First-principles data

Calculations on Ba21Al40 (space group P31m) with DFT (r2SCAN) yield a dip position in the reflection spectrum of 580 nm and a reflectivity at the dip of 54 %. With DFT (r2SCAN), we obtain for Ir6W5V (space group No. 71) a dip position in the reflection spectrum of 580 nm and a reflectivity at the dip of 55 %. Calculations on SmCoC2 (space group Amm2) with DFT (r2SCAN) yield a dip position in the reflection spectrum of 610 nm and a reflectivity at the dip of 33 %. With DFT (r2SCAN), we obtain for Ti2WPd (space group P4/mmm) a dip position in the reflection spectrum of 390 nm and a reflectivity at the dip of 50 %. With DFT (r2SCAN), we obtain for RuNi2Sc3 (space group No. 123) a dip position in the reflection spectrum of 550 nm and a reflectivity at the dip of 36 %. With DFT (r2SCAN), we obtain for PdNbTi (space group No. 129) a dip position in the reflection spectrum of 440 nm and a reflectivity at the dip of 53 %. Calculations on CaGe3 (space group I4/mmm) with DFT (r2SCAN) yield a dip position in the reflection spectrum of 510 nm and a reflectivity at the dip of 58 %. Calculations on AuNi2Ba2 (space group No. 71) with DFT (r2SCAN) yield a dip position in the reflection spectrum of 390 nm and a reflectivity at the dip of 46 %. With r²SCAN+rVV10, we obtain for Y3LaSe4 (space group No. 221) a dip position in the reflection spectrum of 390 nm and a reflectivity at the dip of 6 %. Calculations on Zn3Ba3Ge2 (space group No. 63) with DFT (r2SCAN) yield a dip position in the reflection spectrum of 390 nm and a reflectivity at the dip of 38 %. Calculations on Al13Zn3 (space group No. 38) with DFT (r2SCAN) yield a dip position in the reflection spectrum of 700 nm and a reflectivity at the dip of 80 %. Calculations on Zn4ZrMg (space group No. 191) with DFT (r2SCAN) yield a dip position in the reflection spectrum of 470 nm and a reflectivity at the dip of 43 %. With DFT (r2SCAN), we obtain for Zn2Pt3La (space group No. 191) a dip position in the reflection spectrum of 600 nm and a reflectivity at the dip of 56 %. With DFT (r2SCAN), we obtain for AlRuFeSi (space group No. 216) a dip position in the reflection spectrum of 460 nm and a reflectivity at the dip of 37 %. Calculations on Ni3Sc (space group No. 221) with DFT (r2SCAN) yield a dip position in the reflection spectrum of 400 nm and a reflectivity at the dip of 54 %. Calculations on Sc2RuZn3 (space group R-3m) with DFT (r2SCAN) yield a dip position in the reflection spectrum of 670 nm and a reflectivity at the dip of 51 %. Calculations on RaAsF (space group No. 63) with r²SCAN+rVV10 yield a dip position in the reflection spectrum of 540 nm and a reflectivity at the dip of 10 %. With DFT (r2SCAN), we obtain for NbZrSc2N4 (space group No. 10) a dip position in the reflection spectrum of 390 nm and a reflectivity at the dip of 15 %. With DFT (r2SCAN), we obtain for LaZnGa2Al (space group I-4m2) a dip position in the reflection spectrum of 430 nm and a reflectivity at the dip of 55 %. With DFT (r2SCAN), we obtain for NiAl3 (space group Pnma) a dip position in the reflection spectrum of 550 nm and a reflectivity at the dip of 57 %. With DFT (r2SCAN), we obtain for TiMnNi2Pt2Al2 (space group P-4m2) a dip position in the reflection spectrum of 650 nm and a reflectivity at the dip of 47 %. Calculations on Ru2CaSiC (space group No. 63) with DFT (r2SCAN) yield a dip position in the reflection spectrum of 600 nm and a reflectivity at the dip of 42 %. Calculations on Al2GaCo (space group No. 63) with DFT (r2SCAN) yield a dip position in the reflection spectrum of 570 nm and a reflectivity at the dip of 52 %. With DFT (r2SCAN), we obtain for ZrPtZn2 (space group F-43m) a dip position in the reflection spectrum of 400 nm and a reflectivity at the dip of 42 %.